{"compound": "tetragonal LiMnP", "space_group": "P4/nmm", "method": "DFT (r2SCAN)", "cell volume [Å³]": 94.68, "number of atoms in the cell": 6}
{"compound": "hexagonal TiReS4", "space_group": "P-6m2", "method": "PBE+D3(BJ)", "unit cell volume [Å³]": 105.5, "number of atoms in the cell": 6}
{"compound": "3R-LaCuO2", "method": "DFT-PBE", "cell volume (hexagonal axes, 12 atoms) [Å³]": 220.5}
{"compound": "monoclinic N2S3Cl2", "space_group": "P21", "method": "r2SCAN+D4", "unit cell volume [Å³]": 299.3, "number of atoms in the cell": 14, "volume per atom [Å³]": 21.38}
{"compound": "monoclinic V3O7", "space_group": "P21/m", "method": "r2SCAN+U", "unit-cell volume [Å³]": 280.0, "number of atoms in the cell": 20}
{"compound": "tetragonal PdB", "space_group": "I41/amd", "method": "hybrid DFT (HSE06)", "conventional cell volume [Å³]": 169.2, "number of formula units Z": 8, "volume per atom [Å³]": 10.57}
{"compound": "monoclinic BaCaSn2Sb4", "space_group": "P21/m", "method": "DFT (r2SCAN)", "unit-cell volume [Å³]": 541.4, "number of formula units Z": 2}
{"compound": "trigonal Ba3SrTaNbO9", "space_group": "P3m1", "method": "hybrid DFT (HSE06)", "cell volume V (15 atoms) [Å³]": 233.9, "volume per atom [Å³]": 15.59}
{"compound": "Lu2NbBiO8", "space_group": "C2", "method": "SevenNet-0 (machine-learned potential)", "unit cell volume (24 atoms) [Å³]": 303.0}
{"compound": "hexagonal CaHSCl", "space_group": "P63mc", "method": "r2SCAN+rVV10", "cell volume (Z = 2) [Å³]": 182.3}
{"compound": "Ca2InSbN", "space_group": "P4/mmm", "method": "DFT (r2SCAN)", "unit cell volume (5 atoms) [Å³]": 111.0, "volume per atom [Å³]": 22.20}
{"compound": "cubic LiBa2RuO6", "space_group": "Fm-3m", "method": "DFT (r2SCAN)", "conventional cell volume (40 atoms) [Å³]": 524.0, "volume per atom [Å³]": 13.10}
{"compound": "trigonal Mg2Y3Sn", "space_group": "P-3m1", "method": "PET-OMAD-S (machine-learned potential)", "unit cell volume (Z = 1) [Å³]": 154.2}
{"compound": "tetragonal InGaSe2", "space_group": "P4/mmm", "method": "optPBE-vdW", "volume of the conventional unit cell (4 atoms) [Å³]": 97.45, "volume per atom [Å³]": 24.36}
{"compound": "orthorhombic AgNiPbO4", "space_group": "Imma", "method": "PBE+U", "cell volume V (28 atoms) [Å³]": 377.2, "volume per atom [Å³]": 13.47}
{"compound": "tetragonal CrAsO4", "space_group": "P-421m", "method": "r2SCAN+U", "cell volume V (Z = 2) [Å³]": 114.5}
{"compound": "EuGe2-type CaSi2", "space_group": "P-3m1", "method": "PET-OMAD-S (machine-learned potential)", "conventional cell volume (Z = 1) [Å³]": 62.03}
{"compound": "trigonal GaInP2", "space_group": "P3m1", "method": "GFN1-xTB (tight binding)", "unit cell volume (8 atoms) [Å³]": 193.2, "volume per atom [Å³]": 24.15}
{"compound": "Rb2Sn2SbBi", "space_group": "P3m1", "method": "SevenNet-l3i5 (machine-learned potential)", "conventional cell volume [Å³]": 252.6, "number of atoms in the cell": 6}
{"compound": "Ni2CuAuTe8", "space_group": "C2/m", "method": "MACE-MPA-0 (machine-learned potential)", "cell volume V [Å³]": 601.3, "number of formula units Z": 2, "volume per atom [Å³]": 25.06}
{"compound": "WC-type MoN", "method": "MS-B86bl", "cell volume V (Z = 1) [Å³]": 20.20}
{"compound": "Ru4SnN2O", "space_group": "P-6m2", "method": "PET-OMat-S (machine-learned potential)", "unit cell volume (Z = 1) [Å³]": 98.62}
{"compound": "tetragonal Na2PdI6", "space_group": "I4/mmm", "method": "DFT-PBE", "volume of the unit cell [Å³]": 675.1, "number of atoms in the cell": 18, "volume per atom [Å³]": 37.51}
{"compound": "tetragonal Cd5Se4Te", "space_group": "I-4m2", "method": "PET-MAD-S 1.6 (machine-learned potential)", "unit cell volume [Å³]": 601.3, "number of formula units Z": 2}
{"compound": "tetragonal Co4Pt20BP3", "space_group": "P4/mmm", "method": "DFT (r2SCAN)", "unit cell volume (Z = 1) [Å³]": 409.6, "volume per atom [Å³]": 14.63}
{"compound": "tetragonal LaSc5Al4", "space_group": "P4/mmm", "method": "PET-OMat-S (machine-learned potential)", "unit cell volume [Å³]": 215.7, "number of formula units Z": 1}
{"compound": "VCo12Ni10B6", "space_group": "Fm-3m", "method": "DFT (r2SCAN)", "volume of the conventional unit cell [Å³]": 1116, "number of atoms in the cell": 116}
{"compound": "orthorhombic Ca6Au2Si9", "space_group": "Fmm2", "method": "DFT (r2SCAN)", "volume of the conventional unit cell [Å³]": 2987, "number of atoms in the cell": 136}
{"compound": "orthorhombic FeSnSe3", "space_group": "C222", "method": "r2SCAN+rVV10", "volume of the conventional unit cell [Å³]": 528.0, "number of atoms in the cell": 20}
{"compound": "cubic BaSrZrMnO6", "space_group": "F-43m", "method": "DFT (r2SCAN)", "remark": "not the ground state", "cell volume V [Å³]": 511.4, "number of atoms in the cell": 40}
{"compound": "tetragonal FeSe", "space_group": "P42/mnm", "method": "DFT (r2SCAN)", "conventional cell volume (Z = 4) [Å³]": 175.8}
{"compound": "monoclinic Sr2LaNbO6", "space_group": "C2/m", "method": "BEEF-vdW", "unit-cell volume (20 atoms) [Å³]": 312.4}